orthorhombic Cs₂Cu₂ZrS₄ (C222, no. 21) by Boltzmann equation in r2SCAN+rVV10 -> relative coherence contribution to the lattice thermal conductivity at 300 K (dispersion-corrected r2SCAN) 8.20 %, lattice thermal conductivity anisotropy ratio κ_max/κ_min at 300 K (BTE, r2SCAN) 1.46, r2SCAN BTE phonon thermal conductivity κ_ph in the direction of poorest heat conduction at 300 K 1.10 W/m·K, mean fractional phonon linewidth ⟨Γ/ω⟩ at T = 300 K from vdW-corrected r²SCAN 4.4 %, average lattice thermal conductivity at 300 K from the Boltzmann transport equation with r2SCAN 1.43 W/m·K